## ZrTe2 (0001)/YAlO3 (110) interface
r²SCAN+rVV10 results
shortest nearest-neighbor distance across the interface: 3.19 Å
interfacial dipole shift: -0.06 eV

## Zr5Sn3 [No. 193], Vac_Zr× defect, under Zr-rich growth conditions, lattice site 4d (1/3, 2/3, 0)
r2SCAN results
formation energy before relaxation: 2.45 eV

## Y2ScN3 [P-3m1], S on N's site, site 2d at 1/3 2/3 0.85
r²SCAN with HSE06 band edges results
remark: further charges may be stable
donor level (0/1+) above E_v: 0.99 eV
donor level (0/1+) below E_c: 0.00 eV

## huntite-type yttrium chromium borate
r²SCAN+U results
linear pressure coefficient of E_g: 21.7 meV/GPa
calculated slope of E_g versus the natural logarithm of volume: -4.02 eV
calculated volume deformation potential of the minimum direct band gap: -4.49 eV
d(log moment)/d(log volume): 0.15
bulk modulus: 185 GPa

## AuSnBi [No. 216], (110) surface plane, film 9.7 angstroms in thickness
HSE06 results
calculated VBM–CBM gap: 0.00 eV

## AlBr2I [No. 2], at a pressure of 6 GPa
LDA results
lowest ω_opt(Γ) (< 0 if imaginary): 65.92 cm-1

## BaSrSn [No. 62]
HSE06 with spin–orbit coupling results
thermoelectric power of the undoped crystal at 600 K: -72 uV/K
thermoelectric power of the undoped crystal at 900 K: -80 uV/K

## Ba2CuO4 [I4/mmm]
r2SCAN results
Ba 5d partial density of states at the Fermi level per eV per Ba atom: 0.017
Cu 3d partial density of states at the Fermi level per eV per Cu atom: 0.24
O 2p partial density of states at the Fermi level per eV per O atom: 0.49

## BiMnO(PO4) [No. 2], for T = 600 K
r²SCAN+U results
phonon frequency below which 50% of the heat is carried: 39 cm-1
phonon frequency below which 90% of the heat is carried: 234 cm-1

## ScCuGe [No. 189]
r2SCAN results
1D u_rms(Sc) at 298 K: 0.075 Å
1D u_rms(Cu) at 298 K: 0.088 Å
1D u_rms(Ge) at 298 K: 0.072 Å

## KHPo [No. 6]
r²SCAN+rVV10 results
width of the hyperbolic region: 2.38 eV
⟨ε_2^inter⟩ (800–2500 nm): 0.08

## RbTlSbF5 [No. 63]
r²SCAN with spin–orbit coupling results
valence-band spin splitting Δ_v: 0.00 meV
spin-splitting parameter α of the valence band: 0.00 eV Å
energy separation of the spin-split conduction bands: 0.00 meV
CB spin-splitting coefficient α: 0.00 eV Å